{"formula": "BaTeSe2", "sg": "P4mm", "case": "under biaxial strain of +2% in the (001) plane", "xc": "WC", "remark": "doubtful: the k-points may have missed a band edge, or a crossing of bands", "electronic DOS in a window of about ±0.2 eV centered on the Fermi energy [states/eV per atom]": 0.111}
{"formula": "TiCrNiAl", "sg": "F-43m", "case": "[001] axis strained uniaxially by +2.4%", "xc": "DFT (LDA)", "electronic DOS in a window of about ±0.2 eV centered on the Fermi energy [states/eV per atom]": 1.741, "Fermi-surface average of v_F [10⁵ m/s]": 1.556, "electron spin polarization in an energy window around E_F [%]": -52.16, "highest spin moment of any atom [μB]": 2.527}
{"formula": "HfIr8", "sg": "I4/mmm", "case": "(110)-oriented surface, thickness t = 11.6 Å", "xc": "TASK", "electronic DOS in a window of about ±0.2 eV centered on the Fermi energy [states/eV per atom]": 1.181}
{"formula": "ordered W1.5Mo1.5Pt", "sg": "P-4m2", "case": "under biaxial strain of -2.4% in the (001) plane", "xc": "DFT-r2SCAN", "electronic DOS in a window of about ±0.2 eV centered on the Fermi energy [states/eV per atom]": 0.742, "E(ε) − E(0) [meV/atom]": 16.24, "mean in-plane normal stress in the tension-positive convention [GPa]": -7.261}
{"formula": "Au3InSn2", "sg": "P6/mmm", "xc": "DFT-HSE06", "electronic DOS in a window of about ±0.2 eV centered on the Fermi energy [states/eV per atom]": 0.341}
{"formula": "V2Al3", "sg": "C2/m", "case": "[001] axis strained uniaxially by -1%", "xc": "DFT (LDA)", "electronic DOS in a window of about ±0.2 eV centered on the Fermi energy [states/eV per atom]": 0.413}
{"formula": "MgAu2Ga", "sg": "Fm-3m", "xc": "DFT (LDA)", "electronic DOS in a window of about ±0.2 eV centered on the Fermi energy [states/eV per atom]": 0.299, "Fermi-surface average of v_F [10⁵ m/s]": 10.47}
{"formula": "AuBi", "case": "(110) film, about 10 Å thick", "xc": "optB88-vdW", "electronic DOS in a window of about ±0.2 eV centered on the Fermi energy [states/eV per atom]": 0.621}
{"formula": "Cr2Mn3Al", "sg": "P4/mmm", "case": "under biaxial strain of +1.5% in the (001) plane", "xc": "DFT-r2SCAN", "electronic DOS in a window of about ±0.2 eV centered on the Fermi energy [states/eV per atom]": 0.491, "E(ε) − E(0) [meV/atom]": 8.185, "mean in-plane normal stress in the tension-positive convention [GPa]": 7.638}
{"formula": "neptunium mononitride", "sg": "Fm-3m", "xc": "DFT (LDA)", "electronic DOS in a window of about ±0.2 eV centered on the Fermi energy [states/eV per atom]": 2.019, "Fermi-surface average of v_F [10⁵ m/s]": 1.631, "electron spin polarization in an energy window around E_F [%]": 69.78, "modulus of rigidity (Hill average) [GPa]": 85.94, "polycrystalline Young's modulus (Hill) [GPa]": 228.5, "second-order elastic constant C11 [GPa]": 431.7}
{"formula": "Y2ScIrAl3Sn2", "sg": "Amm2", "xc": "DFT-HSE06", "electronic DOS in a window of about ±0.2 eV centered on the Fermi energy [states/eV per atom]": 0.213}
{"formula": "Sn", "sg": "P63/mmc", "measured": "Sn (β, I41/amd): Young's modulus = 50 GPa (298 K); Sn (β-Sn (white), I41/amd): shear modulus = 19.9 GPa", "xc": "DFT-r2SCAN", "electronic DOS in a window of about ±0.2 eV centered on the Fermi energy [states/eV per atom]": 0.026, "modulus of rigidity (Hill average) [GPa]": 25.54, "polycrystalline Young's modulus (Hill) [GPa]": 64.05, "second-order elastic constant C11 [GPa]": 80.21, "second-order elastic constant C12 [GPa]": 28.22, "second-order elastic constant C13 [GPa]": 20.88}
{"formula": "Ni3Ag", "sg": "Pm-3m", "xc": "BLYP", "remark": "doubtful", "electronic DOS in a window of about ±0.2 eV centered on the Fermi energy [states/eV per atom]": 1.524, "Fermi-surface average of v_F [10⁵ m/s]": 2.256}
{"formula": "scandium monoantimonide", "sg": "P63/mmc", "case": "initialized in the wurtzite phase", "xc": "DFT-PBEsol", "electronic DOS in a window of about ±0.2 eV centered on the Fermi energy [states/eV per atom]": 0.124, "modulus of rigidity (Hill average) [GPa]": 10.02, "polycrystalline Young's modulus (Hill) [GPa]": 28.28, "ΔE relative to the B1 phase [meV/atom]": 268.0, "VRH Poisson's ratio": 0.411}
{"formula": "MoMnFeAl", "sg": "P4mm", "case": "under biaxial strain of +1.2% in the (100) plane", "xc": "DFT-PBEsol", "electronic DOS in a window of about ±0.2 eV centered on the Fermi energy [states/eV per atom]": 0.454, "Fermi-surface average of v_F [10⁵ m/s]": 2.560, "E(ε) − E(0) [meV/atom]": 4.510, "mean in-plane normal stress in the tension-positive convention [GPa]": 4.883}
{"formula": "Mn2FeRu", "sg": "Pmm2", "case": "at a pressure of 4 GPa", "xc": "r2SCAN+SOC", "electronic DOS in a window of about ±0.2 eV centered on the Fermi energy [states/eV per atom]": 1.092}
{"formula": "NbRuCu4", "sg": "F-43m", "xc": "PBEsol+SOC", "electronic DOS in a window of about ±0.2 eV centered on the Fermi energy [states/eV per atom]": 0.614}
{"formula": "LaNi2P2", "sg": "I4/mmm", "case": "at a pressure of 5 GPa", "xc": "optB88-vdW", "electronic DOS in a window of about ±0.2 eV centered on the Fermi energy [states/eV per atom]": 0.371}
{"formula": "W2HfS5Te", "sg": "P3m1", "xc": "r2SCAN+D3(BJ)", "electronic DOS in a window of about ±0.2 eV centered on the Fermi energy [states/eV per atom]": 0.156}
{"formula": "Cu3AsTe4", "sg": "I-42m", "case": "strained +1.5% in shear between [110] and [001]", "xc": "optB88-vdW", "electronic DOS in a window of about ±0.2 eV centered on the Fermi energy [states/eV per atom]": 0.494, "E(ε) − E(0) [meV/atom]": 0.294, "shear stress σ_s [GPa]": 0.323}
{"formula": "Nb6NiBi2", "sg": "P-62m", "xc": "DFT-HSE06", "electronic DOS in a window of about ±0.2 eV centered on the Fermi energy [states/eV per atom]": 0.560}
{"formula": "As5P3", "sg": "P3m1", "case": "[11-20] axis strained uniaxially by +1%", "xc": "vdW-DF-cx", "electronic DOS in a window of about ±0.2 eV centered on the Fermi energy [states/eV per atom]": 0.163, "E(ε) − E(0) [meV/atom]": 0.739, "uniaxial stress σ (positive in tension) [GPa]": 1.043}
{"formula": "UAg2Ge2", "sg": "I4/mmm", "xc": "DFT-PBEsol", "electronic DOS in a window of about ±0.2 eV centered on the Fermi energy [states/eV per atom]": 1.533, "electron spin polarization in an energy window around E_F [%]": 74.36, "highest spin moment of any atom [μB]": 2.268}
{"formula": "Ti4ZnInN2", "sg": "P-6m2", "xc": "r2SCAN+rVV10+SOC", "electronic DOS in a window of about ±0.2 eV centered on the Fermi energy [states/eV per atom]": 0.447}
{"formula": "URe2", "sg": "Fd-3m", "xc": "WC", "electronic DOS in a window of about ±0.2 eV centered on the Fermi energy [states/eV per atom]": 2.128, "electron spin polarization in an energy window around E_F [%]": 26.85, "highest spin moment of any atom [μB]": 0.633}
{"formula": "A15 V3Ir", "sg": "Pm-3n", "case": "+2.4% biaxial strain in the (110) plane, other dimensions held", "xc": "DFT-PBEsol", "remark": "doubtful", "electronic DOS in a window of about ±0.2 eV centered on the Fermi energy [states/eV per atom]": 0.757}
{"formula": "Ti2Co", "sg": "I4/mcm", "xc": "MS-B86bl", "electronic DOS in a window of about ±0.2 eV centered on the Fermi energy [states/eV per atom]": 1.166}
{"formula": "anti-rutile dititanium nitride", "case": "[110] axis strained uniaxially by -1.5%", "xc": "DFT-HSE06", "electronic DOS in a window of about ±0.2 eV centered on the Fermi energy [states/eV per atom]": 0.346, "E(ε) − E(0) [meV/atom]": 3.452, "uniaxial stress σ (positive in tension) [GPa]": -6.304}
{"formula": "ordered Hf0.25Zr0.75N", "sg": "C2/m", "case": "[100] axis strained uniaxially by -0.75%", "xc": "DFT (LDA)", "electronic DOS in a window of about ±0.2 eV centered on the Fermi energy [states/eV per atom]": 0.315}
{"formula": "Nb7Au", "sg": "P4/mmm", "xc": "DFT-r2SCAN", "electronic DOS in a window of about ±0.2 eV centered on the Fermi energy [states/eV per atom]": 0.818}
{"formula": "ZrLiGe", "sg": "I4/mmm", "xc": "SCAN", "electronic DOS in a window of about ±0.2 eV centered on the Fermi energy [states/eV per atom]": 0.367}
{"formula": "TiZnBi", "sg": "I4/mmm", "xc": "rSCAN", "electronic DOS in a window of about ±0.2 eV centered on the Fermi energy [states/eV per atom]": 0.576}